Calculated properties

- Fe7Rh in Im-3m, #229: DFT-r2SCAN atomic volume 12.2 A^3/atom
- AuSb4P5 in P2: r2SCAN+rVV10 D_calc 5.56 g cm⁻³, decomposition energy (negative if stable) 47 meV per atom, cohesive energy (E_coh) 3.26 eV atom⁻¹, DOS(EF) 0.08 per eV per atom
- B-type Sc2O3 in C2/m, #12: DFT-r2SCAN magnetization M 0.00 μB/atom
- MgPa4O10 in I4/m: DFT-r2SCAN N_6d(EF) of Pa in states/(eV·Pa atom) 0.073, N_5f(EF) of Pa in states/(eV·Pa atom) 1.37, N_2p(EF) of O in states/(eV·O atom) 0.020
- KCaScF6 in P-6: DFT-HSE06 calculated Eg (direct) 8.548 eV
- C2H8N2O7V2Zn2 in P21: DFT-HSE06 calculated direct band gap 4.72 eV, calculated band gap with SOC 4.67 eV
- Hf3Al3C5(0001) on top of TiSe2(0001): r2SCAN+rVV10 separation work 1.74 J/m^2, closest atomic contact across the interface 2.44 Å, contact potential difference Φ(Hf3Al3C5) − Φ(TiSe2) -2.73 eV
- alpha-Al2O3 in R-3c, C on Al's site next to Zn on Al's site: DFT-HSE06 (remark: C_Al–Zn_Al(-6) has rearranged away from the named sites; the host may rearrange around C_Al–Zn_Al(-6); C_Al–Zn_Al(-6) may not be converged; the host may rearrange around C_Al(-3)) binding energy of the complex (positive = bound) for Fermi level at the conduction band minimum 2.22 eV
- Na4LiCe3Se8 in R-3m, #166: r2SCAN+rVV10 number of 5d electrons per cerium atom in filled states 2.1, number of 4f electrons per cerium atom in filled states 1.0, Ce 4f-band center vs. EF (occupied states) -1.01 eV, number of 4p electrons per selenium atom in filled states 4.7, Se 4p-band center vs. EF (occupied states) -2.08 eV
- (012) SrCoGa4 surface in Pmma, #51, nonmagnetic calculation: DFT-r2SCAN vacuum work function 3.79 eV
- ZnSn0.25Si0.75P2 in I-42d, random alloy: DFT-HSE06 calculated band gap with SOC 1.97 eV
- KNbF6 in P4_2/mcm, #132, holes: HSE06 + spin-orbit coupling (remark: The holes are so heavy that they may hop rather than move in bands, which the calculation assumes) thermopower at 900 K for a doping level of 1e+18 cm⁻³ 926 μV K⁻¹, thermopower at 900 K for a doping level of 1e+19 cm⁻³ 728 μV K⁻¹, thermopower at 900 K for a doping level of 1e+20 cm⁻³ 529 μV K⁻¹, thermopower at 900 K for a doping level of 1e+21 cm⁻³ 333 μV K⁻¹
- V4WRu in P4/mmm, #123: DFT (LDA) calculated Eg 0.00 eV
- C11b Ti2Pd, under biaxial strain of -1.5% in the (100) plane: DFT-PBEsol lowest optical-branch frequency at the BZ center (negative for an imaginary mode) 160.0 cm-1
- B19 NbPt: PBEsol+DMFT highest long-lived on-site d-electron moment in the paramagnetic (PM) phase 0.181 μ_B, largest unscreened (instantaneous) d-shell local moment 1.743 μ_B, quasiparticle mass renormalization 1.128
- C3H4KN7O in P21: r2SCAN+rVV10 specific heat at constant volume at 298 K 0.915 J/(g K)